Computed values

r²SCAN gives Zr2Zn3Si [Pmm2] a unit cell volume of 99.76 Å³ and a number of formula units Z of 1.